Simulation summary

* uvarovite garnet Ca$_3$Cr$_2$Si$_3$O$_{12}$: r2SCAN+U G-modulus 96 GPa, Young modulus 239 GPa; vs expt.: shear modulus = 92 GPa (uvarovite garnet)
* Sc$_7$Pd$_{39}$BeSn$_8$Si (Imm2, No. 44): r2SCAN meta-GGA G-modulus 52 GPa, Young modulus 140 GPa
* Ti$_6$ZnGa (P4/mmm, No. 123): r2SCAN meta-GGA G-modulus 63.8 GPa, Young modulus 161 GPa, ν 0.26, density ρ 5.42 g/cm³, bulk modulus B 111 GPa, universal anisotropy index A^U 0.51
* Rb$_2$AsS$_3$ (C2/m, No. 12): r2SCAN meta-GGA G-modulus 7 GPa, Young modulus 17 GPa
* ZnTiMo(PO$_4$)$_3$ (R3c, No. 161): r2SCAN+U G-modulus 43.3 GPa, Young modulus 117 GPa, ν 0.36, density ρ 3.64 g/cm³, bulk modulus B 135 GPa, universal anisotropy index A^U 0.12
* CaTa$_2$Ir$_2$ (I4/mmm, No. 139): r2SCAN meta-GGA G-modulus 59.1 GPa, Young modulus 158 GPa, ν 0.34, density ρ 12.7 g/cm³, bulk modulus B 162 GPa, universal anisotropy index A^U 0.12
* Sr$_6$SeS$_5$ (C2/m, No. 12): r2SCAN+rVV10 G-modulus 35.1 GPa, Young modulus 86.2 GPa, ν 0.23, density ρ 3.82 g/cm³, bulk modulus B 52.9 GPa, universal anisotropy index A^U 0.58
* Ba$_2$NiC$_2$ (P-3m1, No. 164): r2SCAN meta-GGA G-modulus 22.9 GPa, Young modulus 60.5 GPa, ν 0.32, density ρ 5.20 g/cm³, bulk modulus B 49.1 GPa, universal anisotropy index A^U 6.6
* PdAu$_2$Al$_6$ (Immm, No. 71): r2SCAN meta-GGA G-modulus 42.0 GPa, Young modulus 113 GPa, ν 0.34, density ρ 6.86 g/cm³, bulk modulus B 118 GPa, universal anisotropy index A^U 0.29
* VFeRhGa (F-43m, No. 216): r2SCAN meta-GGA G-modulus 76.9 GPa, Young modulus 204 GPa, ν 0.33, density ρ 8.95 g/cm³, bulk modulus B 196 GPa, universal anisotropy index A^U 1.3
* ZnFe3(P2O7)2 (P21/c): r2SCAN+U G-modulus 41.1 GPa, Young modulus 110 GPa, ν 0.33, density ρ 4.05 g/cm³, bulk modulus B 106 GPa, universal anisotropy index A^U 1.1
* Ag$_5$Bi$_2$O$_6$ (P-31m, No. 162): r2SCAN meta-GGA G-modulus 12.6 GPa, Young modulus 36.4 GPa, ν 0.44, density ρ 8.47 g/cm³, bulk modulus B 99.3 GPa, universal anisotropy index A^U 2.3
* L21 Fe$_2$TiSn: r2SCAN meta-GGA G-modulus 74.5 GPa, Young modulus 188 GPa, ν 0.26, density ρ 8.01 g/cm³, bulk modulus B 132 GPa, universal anisotropy index A^U 0.37
* Ca$_2$YZn$_2$ (P4/mbm, No. 127): r2SCAN meta-GGA G-modulus 20.9 GPa, Young modulus 53.0 GPa, ν 0.27, density ρ 3.64 g/cm³, bulk modulus B 37.9 GPa, universal anisotropy index A^U 0.51
* Ta$_8$NbW$_2$ (C2/m, No. 12): r2SCAN meta-GGA G-modulus 70.3 GPa, Young modulus 190 GPa, ν 0.35, density ρ 16.4 g/cm³, bulk modulus B 216 GPa, universal anisotropy index A^U 0.02
* BaCa5Au6 (P2/m): r2SCAN meta-GGA G-modulus 19.1 GPa, Young modulus 50.9 GPa, ν 0.33, density ρ 8.47 g/cm³, bulk modulus B 50.2 GPa, universal anisotropy index A^U 0.09